DFT results

| compound | symmetry | method | result |
|---|---|---|---|
| LaTaC2 | Pnma | r²SCAN | conventional cell volume 250.7 Å³; number of formula units Z 4; volume per atom 15.67 Å³ |
| rhombohedral ordered In0.5Al0.5As | No. 160 | HSE | conventional cell volume (hexagonal axes) 306.8 Å³; number of atoms in the cell 12 |
| orthorhombic MgAl | No. 74 | MS2 | conventional cell volume 304.1 Å³; number of atoms in the cell 16; volume per atom 19.01 Å³ |
| orthorhombic SbI4 | No. 74 | PBE+D3(BJ) | conventional cell volume (Z = 4) 769.7 Å³ |
| rhombohedral Ni3Al2 | No. 166 | r²SCAN | conventional cell volume (hexagonal axes) 342.9 Å³; number of atoms in the cell 30; volume per atom 11.43 Å³ |
| monoclinic Sc2Pt3In2 | No. 12 | r²SCAN | conventional cell volume 276.1 Å³; number of formula units Z 2 |
| tetragonal Nb5Ga3 | No. 140 | r²SCAN | conventional cell volume 538.3 Å³; number of formula units Z 4 |
| tetragonal WRu2Ni | No. 123 | HSE | conventional cell volume (4 atoms) 52.46 Å³; volume per atom 13.11 Å³ |
| CdSe | P6222 | optPBE-vdW | conventional cell volume (6 atoms) 161.0 Å³ |
| orthorhombic La2Ir2In | No. 65 | r²SCAN | conventional cell volume 248.9 Å³; number of atoms in the cell 10 |
| hexagonal HfPb2 | No. 180 | r²SCAN | conventional cell volume 221.9 Å³; number of atoms in the cell 9; volume per atom 24.66 Å³ |
| tetragonal Tb4CBi2 | No. 139 | r²SCAN | conventional cell volume (Z = 2) 377.3 Å³ |